DFT results

formula, space group, theory, remark, result
TaRhSi, "Pnma, #62", r2SCAN + SOC, "The undoped crystal's own electrons and holes change the coefficient by 10 μV/K or more up to 10²¹ per cm³ at 300 K, up to 10²¹ at 600 K and up to 10²¹ at 900 K, and the second set's often at heavier doping and lower temperature too. Those values hang on the overlap, and on giving electrons and holes the same relaxation time. HSE06 gives these bands no gap", intrinsic σ/τ at 300 K 53 ×10¹⁸ per Ω m s; intrinsic σ/τ at 600 K 55 ×10¹⁸ per Ω m s; intrinsic σ/τ at 900 K 58 ×10¹⁸ per Ω m s
KPrTe2, "R-3m, #166", r2SCAN + SOC, -, intrinsic σ/τ at 600 K 3e-05 ×10¹⁸ per Ω m s; intrinsic σ/τ at 900 K 0.0033 ×10¹⁸ per Ω m s
LaPS, "Pnma, #62", r2SCAN + SOC, "The undoped crystal's own electrons and holes change the coefficient by 10 μV/K or more up to 10¹⁹ per cm³ at 600 K and up to 10²⁰ at 900 K, and the second set's often at heavier doping and lower temperature too. Those values, of which some even have their sign reversed, hang on the gap, and on giving electrons and holes the same relaxation time. r2SCAN usually makes a gap too narrow. HSE06 gives these bands a gap of 0.73 eV", σaa/τ at zero doping and T = 300 K 0.00027 ×10¹⁸ per Ω m s; σaa/τ at zero doping and T = 600 K 0.075 ×10¹⁸ per Ω m s; σaa/τ at zero doping and T = 900 K 0.61 ×10¹⁸ per Ω m s; undoped electrical conductivity over relaxation time along the b axis at 300 K 0.00024 ×10¹⁸ per Ω m s; undoped electrical conductivity over relaxation time along the b axis at 600 K 0.068 ×10¹⁸ per Ω m s; undoped electrical conductivity over relaxation time along the b axis at 900 K 0.54 ×10¹⁸ per Ω m s
Cs2PdI2Cl4, "I4/mmm, #139", HSE06 + SOC, -, "σaa/τ at zero doping and T = 900 K 0.00066 ×10¹⁸ per Ω m s; conductivity-to-relaxation-time ratio (undoped, c direction, 900 K) 0.017 ×10¹⁸ per Ω m s"
Cu2ZnO4, I41/amd, r2SCAN + SOC, "The undoped crystal's own electrons and holes change the coefficient by 10 μV/K or more up to 10¹⁹ per cm³ at 600 K and up to 10²⁰ at 900 K, and the second set's often at heavier doping and lower temperature too. Those values, of which some even have their sign reversed, hang on the gap, and on giving electrons and holes the same relaxation time. r2SCAN usually makes a gap too narrow. HSE06 gives these bands a gap of 2.26 eV", "σaa/τ at zero doping and T = 300 K 4.3e-05 ×10¹⁸ per Ω m s; σaa/τ at zero doping and T = 600 K 0.071 ×10¹⁸ per Ω m s; σaa/τ at zero doping and T = 900 K 1.0 ×10¹⁸ per Ω m s; conductivity-to-relaxation-time ratio (undoped, c direction, 300 K) 3.3e-05 ×10¹⁸ per Ω m s; conductivity-to-relaxation-time ratio (undoped, c direction, 600 K) 0.043 ×10¹⁸ per Ω m s; conductivity-to-relaxation-time ratio (undoped, c direction, 900 K) 0.52 ×10¹⁸ per Ω m s"
LaAgO3, "Pbcm, #57", r2SCAN + SOC, "The undoped crystal's own electrons and holes change the coefficient by 10 μV/K or more up to 10¹⁸ per cm³ at 900 K, and the second set's often at heavier doping and lower temperature too. Those values hang on the gap, and on giving electrons and holes the same relaxation time. r2SCAN usually makes a gap too narrow", "σaa/τ at zero doping and T = 900 K 0.00058 ×10¹⁸ per Ω m s; conductivity-to-relaxation-time ratio (undoped, c direction, 900 K) 0.0021 ×10¹⁸ per Ω m s"
PbSe3, "P2_1/m, #11", HSE06 + SOC, -, intrinsic σ/τ along the most conductive axis at 300 K 0.0027 ×10¹⁸ per Ω m s; intrinsic σ/τ along the most conductive axis at 600 K 0.33 ×10¹⁸ per Ω m s; intrinsic σ/τ along the most conductive axis at 900 K 2.2 ×10¹⁸ per Ω m s; intrinsic conductivity per relaxation time σ/τ at 300 K along the second most conductive axis 0.0017 ×10¹⁸ per Ω m s; intrinsic conductivity per relaxation time σ/τ at 600 K along the second most conductive axis 0.22 ×10¹⁸ per Ω m s; intrinsic conductivity per relaxation time σ/τ at 900 K along the second most conductive axis 1.4 ×10¹⁸ per Ω m s
NdIrSi3, I4mm, HSE, -, intrinsic σ/τ at 300 K 390 ×10¹⁸ per Ω m s; intrinsic σ/τ at 600 K 390 ×10¹⁸ per Ω m s; intrinsic σ/τ at 900 K 390 ×10¹⁸ per Ω m s
CaAg2PdF6, "C2/m, #12", r2SCAN + SOC, "The undoped crystal's own electrons and holes change the coefficient by 10 μV/K or more up to 10¹⁸ per cm³ at 900 K, and the second set's often at heavier doping and lower temperature too. Those values hang on the gap, and on giving electrons and holes the same relaxation time. r2SCAN usually makes a gap too narrow. HSE06 gives these bands a gap of 3.35 eV; The holes are so heavy that they may hop rather than move in bands, which the calculation assumes", intrinsic σ/τ at 900 K 0.00051 ×10¹⁸ per Ω m s
SrAs3, "C2/m, #12", r2SCAN + SOC, "The undoped crystal's own electrons and holes change the coefficient by 10 μV/K or more up to 10²⁰ per cm³ at 300 K, up to 10²⁰ at 600 K and up to 10²⁰ at 900 K, and the second set's often at heavier doping and lower temperature too. Those values, of which some even have their sign reversed, hang on the overlap, and on giving electrons and holes the same relaxation time. r2SCAN can close a real gap", intrinsic σ/τ along the most conductive axis at 300 K 33 ×10¹⁸ per Ω m s; intrinsic σ/τ along the most conductive axis at 600 K 39 ×10¹⁸ per Ω m s; intrinsic σ/τ along the most conductive axis at 900 K 48 ×10¹⁸ per Ω m s; intrinsic conductivity per relaxation time σ/τ at 300 K along the second most conductive axis 14 ×10¹⁸ per Ω m s; intrinsic conductivity per relaxation time σ/τ at 600 K along the second most conductive axis 17 ×10¹⁸ per Ω m s; intrinsic conductivity per relaxation time σ/τ at 900 K along the second most conductive axis 21 ×10¹⁸ per Ω m s
Cd2SnGeAs4, "I-4, #82", HSE06 + SOC, -, "σaa/τ at zero doping and T = 300 K 0.00034 ×10¹⁸ per Ω m s; σaa/τ at zero doping and T = 600 K 0.049 ×10¹⁸ per Ω m s; σaa/τ at zero doping and T = 900 K 0.32 ×10¹⁸ per Ω m s; conductivity-to-relaxation-time ratio (undoped, c direction, 300 K) 0.00044 ×10¹⁸ per Ω m s; conductivity-to-relaxation-time ratio (undoped, c direction, 600 K) 0.058 ×10¹⁸ per Ω m s; conductivity-to-relaxation-time ratio (undoped, c direction, 900 K) 0.37 ×10¹⁸ per Ω m s"
BaMgBiF, P4/nmm, r2SCAN + SOC, "The undoped crystal's own electrons and holes change the coefficient by 10 μV/K or more up to 10¹⁸ per cm³ at 900 K, and the second set's often at heavier doping and lower temperature too. Those values hang on the gap, and on giving electrons and holes the same relaxation time. r2SCAN usually makes a gap too narrow. HSE06 gives these bands a gap of 0.90 eV", "σaa/τ at zero doping and T = 600 K 0.0022 ×10¹⁸ per Ω m s; σaa/τ at zero doping and T = 900 K 0.053 ×10¹⁸ per Ω m s; conductivity-to-relaxation-time ratio (undoped, c direction, 600 K) 0.00034 ×10¹⁸ per Ω m s; conductivity-to-relaxation-time ratio (undoped, c direction, 900 K) 0.0098 ×10¹⁸ per Ω m s"